Calculated properties

LAK run on L12 Zn3Nb finished: volume of the conventional unit cell (4 atoms) = 63.03 Å³, volume per atom = 15.76 Å³
PBEsol run on GaCoFeTa (space group F-43m) finished: volume of the conventional unit cell = 201.2 Å³, number of formula units Z = 4, volume per atom = 12.58 Å³